Calculated properties

Mg3Pt2 [C2/m] was studied in r2SCAN meta-GGA, where its width of the photon-energy range with hyperbolic dispersion equals 0.00 eV and its mean imaginary part of the interband dielectric function from 800 to 2500 nm equals 55.
The Na vacancy (V_Na) in NaCuZrS3 [Cmcm] was studied in r2SCAN with HSE06 band edges, where its (0/1-) CTL above the VBM equals 0.01 eV and its (0/1-) CTL below the CBM equals 1.40 eV.
Na replacing Si (Na_Si) in D88 pentatitanium trisilicide (1 in every 12 substituted) was studied in HSE06 hybrid DFT, where its DOS near EF (about ±0.4 eV) equals 0.501 states/eV per atom.
Tl2InAlTe4 [C2] was studied in r2SCAN+rVV10, where its calculated minimum direct band gap equals 1.61 eV and its calculated energy gap including spin-orbit interaction equals 1.12 eV.